Calculated properties

GGA-PBE gives BaBr3Cs in Pnma, no. 62 a conventional cell volume of 946.4 Å³ and a number of formula units Z of 4.
r²SCAN gives Ga3In4Sr in P4/mmm, no. 123 a conventional cell volume (8 atoms) of 199.8 Å³.
revPBE gives KLaTe2 in R-3m a conventional cell volume (hexagonal axes, 12 atoms) of 493.6 Å³ and a volume per atom of 41.13 Å³.
r²SCAN predicts that FLaS in P4/nmm, no. 129 has a conventional cell volume of 114.6 Å³ and a number of atoms in the cell of 6.
r²SCAN predicts that BaBeO6Si2 in P1, no. 1 has a conventional cell volume (10 atoms) of 122.2 Å³.
GGA-PBE gives Al4AsPSb2 in P-42m, no. 111 a conventional cell volume of 207.8 Å³, a number of formula units Z of 1 and a volume per atom of 25.97 Å³.
r2SCAN+rVV10 predicts that AgMnF4 in P21/c has a conventional cell volume (Z = 2) of 154.8 Å³ and a volume per atom of 12.90 Å³.
MACE-MPA-0 (machine-learned potential) gives HfZrTi2O8 in P-4m2 a conventional cell volume (12 atoms) of 130.8 Å³.
GGA-PBEsol gives MgO4Sr3 in Pm-3m, no. 221 a conventional cell volume (8 atoms) of 124.0 Å³.
r²SCAN predicts that Al2CoRu in P4/mmm, no. 123 has a conventional cell volume (Z = 1) of 49.71 Å³ and a volume per atom of 12.43 Å³.
GGA-PBE predicts that MnFeCo3Ni3 in P4mm has a conventional cell volume of 90.07 Å³, a number of formula units Z of 1 and a volume per atom of 11.26 Å³.
TM predicts that KScTe2 in R-3m, no. 166 has a conventional cell volume (hexagonal axes, Z = 3) of 380.1 Å³.